## monoclinic zirconium dioxide (space group P2_1/c), lanthanum–strontium complex (LaZr–SrZr)
PBE0 results
remark: the host may rearrange around La_Zr–Sr_Zr(0); the host may rearrange around La_Zr–Sr_Zr(-1)
(0/−) charge transition level above the VBM: 1.20 eV

## zinc-blende aluminum nitride, nitrogen vacancy (VN)
DD-RSH-CAM results
(0/−) charge transition level above the VBM: 5.37 eV
(0/−) charge transition level below the CBM: 0.20 eV

## CaSc2S4 (space group Pnma), interstitial H
r²SCAN with HSE06 band edges results
(+/−) charge transition level above the VBM: 1.79 eV
(+/−) charge transition level below the CBM: 0.48 eV

## chalcopyrite zinc germanium phosphide (space group I-42d), aluminum substitutional on zinc (AlZn)
r²SCAN with HSE06 band edges results
remark: further charges may be stable
(+/0) charge transition level above the VBM: 1.85 eV
(+/0) charge transition level below the CBM: 0.03 eV

## zinc orthotitanate (space group P4_322), zinc on the titanium site (ZnTi)
hybrid DFT (HSE06) results
remark: further charges may be stable
(+/−) charge transition level above the VBM: 0.77 eV
(+/−) charge transition level below the CBM: 3.39 eV
(−/2−) charge transition level above the VBM: 1.03 eV
(−/2−) charge transition level below the CBM: 3.13 eV

## hexagonal cesium cadmium bromide, praseodymium substitutional on cadmium (PrCd)
DD-RSH-CAM results
remark: further charges may be stable; 4f levels left out
(+/−) charge transition level above the VBM: 4.36 eV
(+/−) charge transition level below the CBM: 1.37 eV

## SiAsTe3 (space group R-3), I on Te's site
hybrid DFT (HSE06) results
remark: further charges may be stable
(+/−) charge transition level above the VBM: 1.00 eV
(+/−) charge transition level below the CBM: 0.03 eV

## glassy O66.67Sn33.33, silicon substitutional on tin (SiSn), arithmetic mean over sites
hybrid DFT (HSE06) results
remark: this method failed its lab check; a learned potential made the glass; only 1 of 6 sites gave a value
(0/−) charge transition level above the VBM: 3.42 eV
(0/−) charge transition level below the CBM: -1.00 eV
(−/2−) charge transition level above the VBM: 2.34 eV
(−/2−) charge transition level below the CBM: 0.07 eV

## ScSbTe3 (space group Pnma), chromium substitutional on scandium (CrSc)
r²SCAN+rVV10 with HSE06 band edges results
(0/−) charge transition level above the VBM: 0.99 eV
(0/−) charge transition level below the CBM: 0.16 eV

## amorphous In0.1429Ga0.1429Zn0.1429O0.5714, missing oxygen atom, avg. over sites
DFT (r2SCAN) results
remark: the same calculation in HSE06 failed its lab check; a learned potential made the glass
(2+/0) charge transition level above the VBM: 1.91 eV

## Ca2HfO4 (space group Pbam), lithium substitutional on calcium (LiCa)
hybrid DFT (HSE06) results
(+/−) charge transition level above the VBM: 0.77 eV
(+/−) charge transition level below the CBM: 4.69 eV

## pyrochlore lanthanum zirconate, lanthanum on the zirconium site (LaZr)
DD-RSH-CAM results
(3+/2+) charge transition level above the VBM: 1.07 eV
(3+/2+) charge transition level below the CBM: 5.66 eV
(−/2−) charge transition level above the VBM: 5.80 eV
(−/2−) charge transition level below the CBM: 0.93 eV

## RbTmO2 (space group R-3m), rubidium vacancy (VRb)
r²SCAN with HSE06 band edges results
remark: further charges may be stable; 4f levels left out
(0/−) charge transition level above the VBM: 0.87 eV
(0/−) charge transition level below the CBM: 4.29 eV

## Sc2TeO6 (space group P42/mnm), Sc on Te's site
hybrid DFT (HSE06) results
(2−/3−) charge transition level above the VBM: 1.28 eV
(2−/3−) charge transition level below the CBM: 3.07 eV

## Ba3(BO3)As (space group P6_3/mmc), boron vacancy (VB)
hybrid DFT (HSE06) results
remark: further charges may be stable
(−/3−) charge transition level above the VBM: 0.68 eV
(−/3−) charge transition level below the CBM: 1.62 eV

## Sr4O(SeO3)Se2 (space group Pm), chlorine substitutional on oxygen (ClO), at (0.67, 0.5, 0.33) on the 1b Wyckoff position
DD-RSH-CAM results
(+/−) charge transition level above the VBM: 3.03 eV
(+/−) charge transition level below the CBM: 1.16 eV

## AgCd2GaS4 (space group Pmn2_1), hydrogen interstitial (H_i)
hybrid DFT (HSE06) results
remark: further charges may be stable
(+/−) charge transition level above the VBM: 2.14 eV
(+/−) charge transition level below the CBM: 0.08 eV

## celestine (SrSO4) (space group Pnma), Tm on Sr's site
hybrid DFT (HSE06) results
remark: 4f levels left out
(+/−) charge transition level above the VBM: 5.15 eV
(+/−) charge transition level below the CBM: 2.94 eV
(−/3−) charge transition level above the VBM: 6.20 eV
(−/3−) charge transition level below the CBM: 1.89 eV

## barium magnesium carbonate (space group R-3c), terbium substitutional on barium (TbBa)
r²SCAN with HSE06 band edges results
remark: further charges may be stable; 4f levels left out
(−/2−) charge transition level above the VBM: 5.40 eV

## silicon, indium–selenium complex (InSi–SeSi)
DFT (r2SCAN) results
remark: at or just beyond a band edge in HSE06
(0/−) charge transition level above the VBM: 0.90 eV

## Ag2ZnIn2S5 (space group Cm), fluorine substitutional on sulfur (FS), Wyckoff position 2a (0.71, 0, 0.47)
hybrid DFT (HSE06) results
remark: further charges may be stable
(+/−) charge transition level above the VBM: 1.12 eV
(+/−) charge transition level below the CBM: 0.12 eV

## Cu3N (space group Pm-3m), Cu vacancy
r²SCAN with HSE06 band edges results
(0/−) charge transition level above the VBM: 0.07 eV
(0/−) charge transition level below the CBM: 0.80 eV

## Mg2CdSeS2 (space group Cmc2_1), selenium vacancy (VSe)
hybrid DFT (HSE06) results
(2+/0) charge transition level above the VBM: 1.80 eV
(2+/0) charge transition level below the CBM: 1.64 eV

## AsS2 (space group P2_1), phosphorus substitutional on sulfur (PS), Wyckoff position 2a (0.4, 0.82, 0.25)
r²SCAN+rVV10 with HSE06 band edges results
remark: further charges may be stable
(+/−) charge transition level above the VBM: 0.69 eV
(+/−) charge transition level below the CBM: 1.36 eV

## sinoite (disilicon dinitride oxide), oxygen–silicon divacancy (VO–VSi)
PBE0 results
remark: v_O–v_Si(-3) may not be converged; v_O–v_Si(-4) may not be converged
(3−/4−) charge transition level above the VBM: 6.01 eV

## yttrium metaborate (space group Ibam), magnesium substitutional on yttrium (MgY)
DD-RSH-CAM results
remark: further charges may be stable
(0/−) charge transition level above the VBM: 2.36 eV
(0/−) charge transition level below the CBM: 6.78 eV

## chalcopyrite CuAlS2 (space group I-42d), Mn on Cu's site
r²SCAN with HSE06 band edges results
(+/0) charge transition level above the VBM: 2.52 eV
(+/0) charge transition level below the CBM: 0.64 eV

## zinc phosphorus trisulfide (space group C2/m), nitrogen substitutional on sulfur (NS), crystallographic position 8j, x/a = 0.25, y/b = 0.33, z/c = 0.25
hybrid DFT (HSE06) results
(+/−) charge transition level above the VBM: 0.45 eV
(+/−) charge transition level below the CBM: 2.73 eV

## Ba5SrO6 (space group C2/m), O vacancy, site 8j at 0.24 0.34 0.74
DD-RSH-CAM results
remark: further charges may be stable
(2+/+) charge transition level above the VBM: 3.23 eV
(2+/+) charge transition level below the CBM: 1.55 eV

## Ba3(BO3)P (space group P6_3/mmc), silicon substitutional on boron (SiB)
DD-RSH-CAM results
(+/0) charge transition level above the VBM: 1.07 eV
(+/0) charge transition level below the CBM: 1.81 eV
(0/−) charge transition level above the VBM: 1.55 eV
(0/−) charge transition level below the CBM: 1.33 eV

## RhSF (space group P3m1), N on S's site
r²SCAN+rVV10 with HSE06 band edges results
(+/0) charge transition level above the VBM: 0.63 eV
(+/0) charge transition level below the CBM: 1.42 eV
(0/−) charge transition level above the VBM: 1.59 eV
(0/−) charge transition level below the CBM: 0.46 eV

## MgBe2S3 (space group Cc), F on S's site, site 4a at 0.35 0.4 0.09
hybrid DFT (HSE06) results
(+/0) charge transition level above the VBM: 3.44 eV
(+/0) charge transition level below the CBM: 0.68 eV
(0/−) charge transition level above the VBM: 3.67 eV
(0/−) charge transition level below the CBM: 0.44 eV